DFT results

Calculations on CsPH (C2/m, #12) with PET-MAD-S 1.6 (machine-learned potential) yield a conventional cell volume (Z = 4) of 333.3 Å³.
With MACE-MPA-0 (machine-learned potential), we obtain for Ir2HfSc (Immm, #71) (remark: doubtful: it relaxed to a cell whose proportions differ from the given one's by over 8%) a conventional cell volume of 138.3 Å³, a number of atoms in the cell of 8 and a volume per atom of 17.28 Å³.
With DFT-r2SCAN, we obtain for Ag7Ir (Fm-3m, #225) a conventional cell volume of 536.7 Å³, a number of atoms in the cell of 32 and a volume per atom of 16.77 Å³.
With PET-OMat-S (machine-learned potential), we obtain for SnSr2Si2 (P2/m, #10) a conventional cell volume of 136.1 Å³, a number of formula units Z of 1 and a volume per atom of 27.22 Å³.
With r²SCAN+rVV10+SOC, we obtain for BaTiF6 (Fm-3m) a conventional cell volume (Z = 4) of 706.2 Å³.
Calculations on TiSi5C6 (R3, #146) with GFN1-xTB (tight binding) yield a conventional cell volume (hexagonal axes, 36 atoms) of 409.3 Å³.
Calculations on SnCaCs2F6 (Fm-3m, #225) with DFT-r2SCAN yield a conventional cell volume (Z = 4) of 793.2 Å³ and a volume per atom of 19.83 Å³.
Calculations on Sn6O (P-31m, #162) with rev-vdW-DF2 yield a conventional cell volume (7 atoms) of 171.1 Å³.
Calculations on AgAu (P-3m1, #164) with EAM (force field) yield a conventional cell volume of 68.12 Å³ and a number of atoms in the cell of 4.
Calculations on TiSrO3 (R3m, #160) with DFT-PBEsol yield a conventional cell volume (hexagonal axes, 15 atoms) of 177.7 Å³.
With mBEEF, we obtain for Sr2AsBr (R-3m, #166) a conventional cell volume (hexagonal axes, 12 atoms) of 408.1 Å³ and a volume per atom of 34.01 Å³.
With r²SCAN+rVV10, we obtain for SnSe2 (Pa-3) a conventional cell volume (12 atoms) of 348.1 Å³.
Calculations on Cd4Pd5Gd (P4/m, #83) with DFT-r2SCAN yield a conventional cell volume of 178.1 Å³, a number of formula units Z of 1 and a volume per atom of 17.81 Å³.
Calculations on Rh with GFN1-xTB (tight binding) yield a conventional cell volume (4 atoms) of 56.90 Å³.
Calculations on NbTeF2 (C2/m) with r²SCAN+rVV10 yield a conventional cell volume (Z = 16) of 1181 Å³.
Calculations on Y8BTe4Se3 (R-3m, #166) with r²SCAN+rVV10 yield a conventional cell volume (hexagonal axes) of 1242 Å³ and a number of formula units Z of 3.
With PET-MAD-S 1.6 (machine-learned potential), we obtain for ZnAl2Se4 (I-42m) a conventional cell volume (Z = 2) of 336.4 Å³ and a volume per atom of 24.03 Å³.
With DFT-PBE, we obtain for Ga3InCu4O8 (P-3m1, #164) a conventional cell volume of 192.6 Å³, a number of atoms in the cell of 16 and a volume per atom of 12.04 Å³.
Calculations on In5CuNi4 (P3m1, #156) with DFT-PBEsol yield a conventional cell volume (10 atoms) of 165.0 Å³ and a volume per atom of 16.50 Å³.
With r²SCAN+rVV10, we obtain for CrNiO3 (R32, #155) a conventional cell volume (hexagonal axes, 30 atoms) of 278.7 Å³.
Calculations on WHfO4 (Pmmm, #47) with PET-OMAD-S (machine-learned potential) yield a conventional cell volume of 141.5 Å³, a number of atoms in the cell of 12 and a volume per atom of 11.79 Å³.
With PET-OMat-S (machine-learned potential), we obtain for Pb2ZnHgAs4 (I-4, #82) a conventional cell volume (16 atoms) of 472.9 Å³ and a volume per atom of 29.56 Å³.
Calculations on Nb3HfCN3 (Pm-3m, #221) with r²SCAN-L yield a conventional cell volume (Z = 1) of 88.89 Å³.
With DFT-PBEsol, we obtain for spinel Ni2ZnO4 a conventional cell volume (Z = 8) of 543.1 Å³.